Task: estimate the r²SCAN result for non-crystalline NiTiAlP (atomic ratio Ni:Ti:Al:P = 44:27:19:10) (remark: a learned potential made the glass; some cells are partly ordered; this method failed its lab check).
Answer: total thermal conductivity (600 K) 8.03 W/(m K)